## Si₂C₃H₆Cl₄ [P1̄]
r2SCAN+rVV10 results
electrons per atom (filled shells, Si 3p): 1.9
electrons per atom (filled shells, C 2p): 3.6
band centre from the valence band top (filled shells, C 2p): -3.62 eV
electrons per atom (filled shells, H 1s): 0.7
band centre from the valence band top (filled shells, H 1s): -5.24 eV
electrons per atom (filled shells, Cl 3p): 5.4

## NiCu5Zn6 [Cmmm]
r²SCAN results
electrons per atom (filled shells, Ni 3d): 9.1
band centre from the Fermi level (filled shells, Ni 3d): -1.64 eV
electrons per atom (filled shells, Cu 3d): 9.8
band centre from the Fermi level (filled shells, Cu 3d): -3.42 eV
electrons per atom (filled shells, Zn 3d): 10
band centre from the Fermi level (filled shells, Zn 3d): -7.67 eV

## GaCu₃Hf₂ [Fmmm]
r²SCAN results
electrons per atom (filled shells, Ga 4p): 2.8
band centre from the Fermi level (filled shells, Ga 4p): -2.99 eV

## PdBa₃As₂ [Pnma]
r2SCAN+rVV10 results
electrons per atom (filled shells, Ba 5p): 6.0
band centre from the valence band top (filled shells, Ba 5p): -13.65 eV
electrons per atom (filled shells, Pd 4d): 9.6
band centre from the valence band top (filled shells, Pd 4d): -2.53 eV
electrons per atom (filled shells, As 4s): 1.8
band centre from the valence band top (filled shells, As 4s): -9.74 eV

## Au₂PdBa₅N [Cmc2₁]
r²SCAN results
electrons per atom (filled shells, N 2p): 4.7
band centre from the Fermi level (filled shells, N 2p): -1.71 eV

## Ga₂Al₄O₁₀ [Pnnm]
r²SCAN results
electrons per atom (filled shells, O 2p): 5.0
band centre from the valence band top (filled shells, O 2p): -2.65 eV

## La2IrGa3 [Fmmm]
r²SCAN results
electrons per atom (filled shells, Ga 4s): 1.1
band centre from the Fermi level (filled shells, Ga 4s): -6.53 eV
electrons per atom (filled shells, Ga 4p): 2.2
band centre from the Fermi level (filled shells, Ga 4p): -2.37 eV

## MoSrF₅ [C2/c]
r2SCAN+U results
electrons per atom (filled shells, Mo 4d): 3.8
band centre from the valence band top (filled shells, Mo 4d): -2.56 eV
electrons per atom (filled shells, F 2p): 5.7
band centre from the valence band top (filled shells, F 2p): -4.27 eV